Compound  Space group  Theory  Remark  Result
Ir3Si/amorphous Al2O3  -  r2SCAN  a learned potential made the glass  work function of the separated electrode 5.008 eV; unrelaxed Wad 1.429 J/m²
TlCuCoCl4  I-4, #82  r2SCAN+U+rVV10  -  effective DOS Nv (T = 300 K) 2e+20 per cm³; E(VB) − E(VB−1) in the spin channel of the valence-band maximum 0.17 eV; absolute energy difference between the majority- and minority-spin VBMs 0.10 eV